| crystal | symmetry | system | method | remark | calculated band gap [eV] | observed |
|---|---|---|---|---|---|---|
| Fe5Sn | Cmmm | - | PBEsol+DMFT | - | 0.0 | - |
| monoclinic NiP2 | C2/c, monoclinic | on the r2SCAN structure | CAM-B3LYP | - | 3.6 | optical gap = 0.73 eV (300 K, direct) |
| BaSiSe3 | C2/m | - | HSE06 | - | 3.0 | - |
| Er2YbS4 | Pnma, orthorhombic | - | r2SCAN | 4f levels left out | 0.0 | - |
| Ba3SrGe2O8 | P-3m1 | - | HSE06 | - | 5.8 | - |
| KOsF6 | R-3, rhombohedral | - | r²SCANh | - | 3.2 | - |
| GaAlSe3 | Cmc2_1, orthorhombic | - | HSE06 | - | 2.6 | - |
| Gd2ReC2 | Pnma, orthorhombic | - | r²SCAN+rVV10 | - | 0.0 | - |
| Ag2V3PoS6 | P-62m, hexagonal | - | r2SCAN | - | 0.1 | - |
| C36 TaCo2 | P63/mmc | - | r2SCAN | - | 0.0 | - |
| AgCuAl2S4 | I-42m, tetragonal | - | HSE06 | - | 2.6 | - |
| Ag2HgGeS3Te | Cm, monoclinic | +3% biaxial strain in the (001) plane | r2SCAN | doubtful: the gap is so narrow that the bands may be crossed or inverted | 0.1 | - |
| La2Mo2C3 | C2/m, monoclinic | - | GAM | - | 0.0 | - |
| ordered TlLiSe0.5Te0.5 | P4mm, tetragonal | on the lattice of K2Li2SeTe | WC | - | 0.8 | - |
| WCuAl | Imma | on the lattice of TaCuAl | HSE06 | - | 0.0 | - |
| MgBeSe2 | Cm, monoclinic | - | HSE06 | - | 3.7 | - |